Calculated properties

r²SCAN predicts that intermetallic PdAuBi [No. 107] has a real part ε1 of the complex permittivity for 633 nm light of -0.08 and an optical dielectric constant (imaginary part, 633 nm) of 20.

r²SCAN predicts that intermetallic BaPd2In2 [No. 12] has a real part ε1 of the complex permittivity for 633 nm light of -8.8 and an optical dielectric constant (imaginary part, 633 nm) of 13.

r²SCAN predicts that Mo2SiP [No. 44] has a real part ε1 of the complex permittivity for 633 nm light of 11 and an optical dielectric constant (imaginary part, 633 nm) of 17.

r²SCAN gives Mg8AgSn2 [C2/m] a real part ε1 of the complex permittivity for 633 nm light of -14 and an optical dielectric constant (imaginary part, 633 nm) of 33.